Calculated properties

compound; space group; method; result
Pd2Pt3Sn2 intermetallic; C2/m; r²SCAN; "energy above hull 71 meV/atom; cohesive energy 4.95 eV/atom; states at Fermi level 0.41 per eV per atom; unenhanced Sommerfeld coefficient 6.86 mJ/(mol K²); density 13.98 g/cm³; formation energy with spin-orbit coupling -0.377 eV/atom"
RhBiP (rhodium bismuth phosphide); P2_1/c; r²SCAN; "energy above hull 60 meV/atom; cohesive energy 4.17 eV/atom; states at Fermi level 0.05 per eV per atom; unenhanced Sommerfeld coefficient 0.33 mJ/(mol K²); density 9.62 g/cm³; formation energy with spin-orbit coupling -0.432 eV/atom"
Ta3WMo4 intermetallic; P4/mmm; r²SCAN; "energy above hull 14 meV/atom; cohesive energy 6.97 eV/atom; states at Fermi level 0.50 per eV per atom; unenhanced Sommerfeld coefficient 9.44 mJ/(mol K²); density 14.05 g/cm³; formation energy with spin-orbit coupling -0.177 eV/atom"
LaMg7Ni5 intermetallic; Imm2; r²SCAN; "energy above hull 81 meV/atom; cohesive energy 3.10 eV/atom; states at Fermi level 0.49 per eV per atom; unenhanced Sommerfeld coefficient 15.1 mJ/(mol K²); density 4.55 g/cm³"
Cu2Ag3Au2 intermetallic; Cmmm; r²SCAN; "energy above hull 39 meV/atom; cohesive energy 3.34 eV/atom; states at Fermi level 0.27 per eV per atom; unenhanced Sommerfeld coefficient 4.41 mJ/(mol K²); density 12.71 g/cm³; formation energy with spin-orbit coupling -0.021 eV/atom"
Zr6FeRh5; Cmmm; r²SCAN; "energy above hull 65 meV/atom; cohesive energy 6.19 eV/atom; states at Fermi level 0.78 per eV per atom; unenhanced Sommerfeld coefficient 22.1 mJ/(mol K²); density 8.83 g/cm³"
Pt6B; C2/c; r²SCAN; "energy above hull 40 meV/atom; cohesive energy 5.85 eV/atom; states at Fermi level 0.96 per eV per atom; unenhanced Sommerfeld coefficient 15.89 mJ/(mol K²); density 19.5 g/cm³; formation energy with spin-orbit coupling -0.080 eV/atom"
Y3Ir7Si4; C2/m; r²SCAN; "energy above hull 67 meV/atom; cohesive energy 6.81 eV/atom; states at Fermi level 0.33 per eV per atom; unenhanced Sommerfeld coefficient 11.1 mJ/(mol K²); density 12.61 g/cm³; formation energy with spin-orbit coupling -1.017 eV/atom"
Mn2Pt3Zn intermetallic; P4/mmm; r²SCAN; "energy above hull 0.0 meV/atom; cohesive energy 4.88 eV/atom; states at Fermi level 0.20 per eV per atom; unenhanced Sommerfeld coefficient 2.76 mJ/(mol K²); density 14.51 g/cm³; formation energy with spin-orbit coupling -0.694 eV/atom"
V6RhAu intermetallic; Pm-3; r²SCAN; "energy above hull 24 meV/atom; cohesive energy 4.83 eV/atom; states at Fermi level 1.05 per eV per atom; unenhanced Sommerfeld coefficient 19.76 mJ/(mol K²); density 9.06 g/cm³; formation energy with spin-orbit coupling -0.239 eV/atom"
YPd4Ge (yttrium palladium germanide); Pmma; r²SCAN; "energy above hull 100 meV/atom; cohesive energy 4.76 eV/atom; states at Fermi level 0.29 per eV per atom; unenhanced Sommerfeld coefficient 4.08 mJ/(mol K²); density 9.42 g/cm³"
La6SbS4; Cmcm; r²SCAN+rVV10; "energy above hull 46 meV/atom; cohesive energy 5.72 eV/atom; states at Fermi level 0.68 per eV per atom; unenhanced Sommerfeld coefficient 17.5 mJ/(mol K²); density 5.86 g/cm³; formation energy with spin-orbit coupling -2.046 eV/atom"
Ba2Mg3Al intermetallic; R-3m; r²SCAN; "energy above hull 45 meV/atom; cohesive energy 2.24 eV/atom; states at Fermi level 0.83 per eV per atom; unenhanced Sommerfeld coefficient 11.76 mJ/(mol K²); density 3.28 g/cm³"
Li3Rh2PaS6 (lithium rhodium protactinium sulfide); C2/m; r²SCAN; "energy above hull 68 meV/atom; cohesive energy 4.56 eV/atom; states at Fermi level 0.22 per eV per atom; unenhanced Sommerfeld coefficient 6.2 mJ/(mol K²); density 5.25 g/cm³; formation energy with spin-orbit coupling -1.254 eV/atom"
Hf2Rh5Sb (hafnium rhodium antimonide); Pbam; r²SCAN; "energy above hull 0.0 meV/atom; cohesive energy 6.23 eV/atom; states at Fermi level 0.06 per eV per atom; unenhanced Sommerfeld coefficient 1.20 mJ/(mol K²); density 13.02 g/cm³; formation energy with spin-orbit coupling -0.919 eV/atom"
Y3ZrBi5; P63/mcm; r²SCAN+rVV10; "energy above hull 70 meV/atom; cohesive energy 4.35 eV/atom; states at Fermi level 0.38 per eV per atom; unenhanced Sommerfeld coefficient 8.10 mJ/(mol K²); density 9.32 g/cm³; formation energy with spin-orbit coupling -0.811 eV/atom"
CaIr4Bi12 intermetallic; Im-3; r²SCAN+rVV10; "energy above hull 21 meV/atom; cohesive energy 3.85 eV/atom; states at Fermi level 0.27 per eV per atom; unenhanced Sommerfeld coefficient 10.7 mJ/(mol K²); density 11.88 g/cm³; formation energy with spin-orbit coupling -0.069 eV/atom"
NiTiS2; Pnma; r²SCAN; "energy above hull 0.0 meV/atom; cohesive energy 5.00 eV/atom; states at Fermi level 0.04 per eV per atom; unenhanced Sommerfeld coefficient 0.36 mJ/(mol K²); density 4.64 g/cm³"
Cu4OF5; Pmn2_1; r²SCAN; "energy above hull 91 meV/atom; cohesive energy 3.72 eV/atom; states at Fermi level 0.21 per eV per atom; unenhanced Sommerfeld coefficient 5.0 mJ/(mol K²); density 5.25 g/cm³"
La4Co3 intermetallic; R-3m; r²SCAN; "energy above hull 145 meV/atom; cohesive energy 4.19 eV/atom; states at Fermi level 0.35 per eV per atom; unenhanced Sommerfeld coefficient 5.81 mJ/(mol K²); density 6.93 g/cm³"
TbFe2Si2; I4/mmm; r²SCAN; "energy above hull 0.0 meV/atom; states at Fermi level 0.27 per eV per atom; unenhanced Sommerfeld coefficient 3.15 mJ/(mol K²); density 6.94 g/cm³; net moment without 4f moments 5.03 μB per formula unit"
Pd4Ga3 intermetallic; R-3; r²SCAN; "energy above hull 42 meV/atom; cohesive energy 4.17 eV/atom; states at Fermi level 0.31 per eV per atom; unenhanced Sommerfeld coefficient 5.18 mJ/(mol K²); density 10.13 g/cm³"
Zr4RhCu3 intermetallic; R-3m; r²SCAN; "energy above hull 54 meV/atom; cohesive energy 5.28 eV/atom; states at Fermi level 0.84 per eV per atom; unenhanced Sommerfeld coefficient 15.76 mJ/(mol K²); density 7.86 g/cm³"
CaPt4Bi12; Im-3; r²SCAN+rVV10; "energy above hull 61 meV/atom; cohesive energy 3.61 eV/atom; states at Fermi level 0.51 per eV per atom; unenhanced Sommerfeld coefficient 20.4 mJ/(mol K²); density 11.35 g/cm³; formation energy with spin-orbit coupling -0.174 eV/atom"
V6FeIr; Pm-3; r²SCAN; "energy above hull 3 meV/atom; cohesive energy 5.30 eV/atom; states at Fermi level 0.63 per eV per atom; unenhanced Sommerfeld coefficient 11.76 mJ/(mol K²); density 8.82 g/cm³; formation energy with spin-orbit coupling -0.326 eV/atom"
Ti2Ge; P-62m; r²SCAN; "energy above hull 0.0 meV/atom; cohesive energy 5.09 eV/atom; states at Fermi level 0.54 per eV per atom; unenhanced Sommerfeld coefficient 3.84 mJ/(mol K²); density 5.74 g/cm³"
9R-barium ruthenate (BaRuO3); R-3m; r²SCAN; "energy above hull 0.0 meV/atom; cohesive energy 5.41 eV/atom; states at Fermi level 0.19 per eV per atom; unenhanced Sommerfeld coefficient 2.20 mJ/(mol K²); density 6.89 g/cm³"
La2SbSe; R-3m; r²SCAN+rVV10; "energy above hull 3 meV/atom; cohesive energy 5.39 eV/atom; states at Fermi level 0.43 per eV per atom; unenhanced Sommerfeld coefficient 4.04 mJ/(mol K²); density 6.33 g/cm³; formation energy with spin-orbit coupling -1.904 eV/atom"
CaLaAl2 intermetallic; Amm2; r²SCAN; "energy above hull 75 meV/atom; cohesive energy 3.63 eV/atom; states at Fermi level 0.85 per eV per atom; unenhanced Sommerfeld coefficient 8.00 mJ/(mol K²); density 3.29 g/cm³"
Ba3In2Ge4 (barium indium germanide); C2/m; r²SCAN; "energy above hull 52 meV/atom; cohesive energy 3.52 eV/atom; states at Fermi level 0.44 per eV per atom; unenhanced Sommerfeld coefficient 9.27 mJ/(mol K²); density 5.65 g/cm³"
Y2Pt4ZnAl3 intermetallic; P-4m2; r²SCAN; "energy above hull 23 meV/atom; cohesive energy 5.45 eV/atom; states at Fermi level 0.47 per eV per atom; unenhanced Sommerfeld coefficient 11.0 mJ/(mol K²); density 10.12 g/cm³; formation energy with spin-orbit coupling -1.113 eV/atom"
copper germanide (Cu3Ge); Pm-3m; r²SCAN; "energy above hull 34 meV/atom; cohesive energy 3.86 eV/atom; states at Fermi level 0.30 per eV per atom; unenhanced Sommerfeld coefficient 2.80 mJ/(mol K²); density 8.82 g/cm³"